Calculated properties

Crystal  Space group  Method  Result
HfTaSiGe  Pmm2  PBE  volume of the conventional unit cell 138.8 Å³; number of formula units Z 2
InAl₃P₂As₂  Pmm2  GFN1-xTB (tight binding)  volume of the conventional unit cell (8 atoms) 181.3 Å³; volume per atom 22.66 Å³